Calculated properties

Task: estimate the PBEsol result for AlScN2 (C2/m) (-1.5% biaxial strain in the (100) plane).
Answer: min. optical phonon freq. at Γ (imag. as negative) 199.2 1/cm

Q: What does PBEsol give for Cs4RbCuO2Te (P4/mmm) (+1.12% shear strain between [110] and [001])?
A: The min. optical phonon freq. at Γ (imag. as negative) is 27.17 1/cm.

Q: What does PET-OMAD-S (machine-learned potential) give for ordered MgIn0.5Ga1.5O4 (R-3m)?
A: The min. optical phonon freq. at Γ (imag. as negative) is 104.8 1/cm, the Tr(κL)/3 at 300 K is 15.15 W m⁻¹ K⁻¹, the phonon thermal conductivity κph in the plane normal to c at 300 K is 12.60 W m⁻¹ K⁻¹, the c-axis lattice thermal conductivity at 300 K is 20.24 W m⁻¹ K⁻¹ and the mean phonon thermal conductivity κph at 300 K, excluding phonon-isotope scattering is 15.26 W m⁻¹ K⁻¹.

Task: estimate the HSE06 result for Ti2MoPd (P4/mmm).
Answer: min. optical phonon freq. at Γ (imag. as negative) 94.54 1/cm

Q: What does r2SCAN give for Rb5AuI4 (I4/mmm)?
A: The min. optical phonon freq. at Γ (imag. as negative) is 13.73 1/cm, the relative permittivity εr (electronic contribution, averaged over directions) is 2.796, the directionally averaged long-wavelength refractive index is 1.672 and the extraordinary minus ordinary refractive index is -0.006.

Task: estimate the PET-OMAD-S (machine-learned potential) result for Sn4SiGe5 (R3m) (at 2 GPa).
Answer: min. optical phonon freq. at Γ (imag. as negative) 27.10 1/cm

Q: What does PET-OMat-S (machine-learned potential) give for Sn7Si (R3m)?
A: The min. optical phonon freq. at Γ (imag. as negative) is 24.81 1/cm.

Q: What does HSEsol give for RbCrF6 (R-3) (-1.2% biaxial strain in the (0001) plane)?
A: The min. optical phonon freq. at Γ (imag. as negative) is -173.7 1/cm.

Q: What does PBEsol give for Ag8Ga (I4/mmm)?
A: The min. optical phonon freq. at Γ (imag. as negative) is 87.13 1/cm.

Task: estimate the BEEF-vdW result for Ag3TaS3Te (R3m).
Answer: min. optical phonon freq. at Γ (imag. as negative) 32.70 1/cm

Q: What does PET-OMat-S+D3(BJ) (machine-learned potential) give for Cu2MnSiSe2Te2 (Fmm2)?
A: The min. optical phonon freq. at Γ (imag. as negative) is 38.04 1/cm.

Q: What does PBEsol give for Fe3Au2 (P4/mmm)?
A: The min. optical phonon freq. at Γ (imag. as negative) is 43.40 1/cm.

Q: What does HSE06 give for Cs2NaMoF6 (Fm-3m)?
A: The min. optical phonon freq. at Γ (imag. as negative) is 71.33 1/cm.

Task: estimate the PET-MAD-S 1.6 (machine-learned potential) result for BaMgAg2Zn (Imm2).
Answer: min. optical phonon freq. at Γ (imag. as negative) 68.14 1/cm

Q: What does PET-OMat-S (machine-learned potential) give for CrSi2 (P4/mmm) (remark: not the ground state)?
A: The min. optical phonon freq. at Γ (imag. as negative) is 198.5 1/cm.

Task: estimate the PBEsol result for Li2AuCu3 (P4/mmm) (on the lattice of Pd2AuCu3).
Answer: min. optical phonon freq. at Γ (imag. as negative) 77.23 1/cm

Task: estimate the r2SCAN result for Mg2HgSTe2 (Imm2).
Answer: min. optical phonon freq. at Γ (imag. as negative) 22.70 1/cm, relative permittivity εr (electronic contribution, averaged over directions) 6.203 and directionally averaged long-wavelength refractive index 2.491

Task: estimate the PET-MAD-S 1.6 (machine-learned potential) result for NbZrTa2Ge2 (I4mm).
Answer: min. optical phonon freq. at Γ (imag. as negative) 98.36 1/cm

Task: estimate the PET-OMat-S (machine-learned potential) result for GaBNAs (Pmc21).
Answer: min. optical phonon freq. at Γ (imag. as negative) 106.6 1/cm

Q: What does HSE06 give for Sc2S (P4/nmm) (-0.75% biaxial strain in the (100) plane)?
A: The min. optical phonon freq. at Γ (imag. as negative) is 123.6 1/cm.

Q: What does PET-MAD-S 1.6 (machine-learned potential) give for Sc5C3N (P63mc)?
A: The min. optical phonon freq. at Γ (imag. as negative) is 62.41 1/cm.

Task: estimate the LDA result for Pb3Te4 (R-3m).
Answer: min. optical phonon freq. at Γ (imag. as negative) 17.46 1/cm

Task: estimate the r2SCAN result for ordered Ge0.3Si0.7 (Imm2) (-0.5% uniaxial strain along [010]).
Answer: min. optical phonon freq. at Γ (imag. as negative) 84.59 1/cm

Q: What does r2SCAN give for Zr5Al (Cmmm)?
A: The min. optical phonon freq. at Γ (imag. as negative) is 99.81 1/cm.

Task: estimate the PET-OMat-S (machine-learned potential) result for ordered In0.5Ga0.5S (Pmn21) (remark: doubtful: it relaxed to a cell whose proportions differ from the given one's by over 8%).
Answer: min. optical phonon freq. at Γ (imag. as negative) 50.61 1/cm, Tr(κL)/3 at 300 K 6.663 W m⁻¹ K⁻¹ and mean phonon thermal conductivity κph at 300 K, excluding phonon-isotope scattering 6.693 W m⁻¹ K⁻¹

Q: What does optPBE-vdW give for Ga2NAs (P-4m2)?
A: The min. optical phonon freq. at Γ (imag. as negative) is 61.28 1/cm.

Task: estimate the PBEsol result for K2InH5 (P4/mmm).
Answer: min. optical phonon freq. at Γ (imag. as negative) 69.03 1/cm, relative permittivity εr (electronic contribution, averaged over directions) 3.594 and directionally averaged long-wavelength refractive index 1.896

Task: estimate the PET-OMat-S (machine-learned potential) result for Pd2In (C2/m).
Answer: min. optical phonon freq. at Γ (imag. as negative) 79.84 1/cm

Task: estimate the optB88-vdW result for H3SBr (R3m) (+3% uniaxial strain along [1-100], other dimensions held).
Answer: min. optical phonon freq. at Γ (imag. as negative) 103.5 1/cm

Q: What does r2SCAN give for ordered ScTaSn0.75Ge0.25 (I4mm)?
A: The min. optical phonon freq. at Γ (imag. as negative) is 68.00 1/cm.

Task: estimate the PBEsol result for CaPdCu (Imma).
Answer: min. optical phonon freq. at Γ (imag. as negative) 99.64 1/cm, electron-phonon coupling constant λ 0.127 and electron mean free path at 300 K 23.47 nm

Q: What does SevenNet-0 (machine-learned potential) give for WRu2Pt (P4/mmm)?
A: The min. optical phonon freq. at Γ (imag. as negative) is 70.53 1/cm.